First-principles data

## trigonal CrMgRbCsH6 in P3m1
r²SCAN results
cell volume V: 168.5 Å³
number of formula units Z: 1

## tetragonal Al2FeLa3O9 in P4/mmm
PET-OMat-S (machine-learned potential) results
cell volume V (Z = 1): 168.4 Å³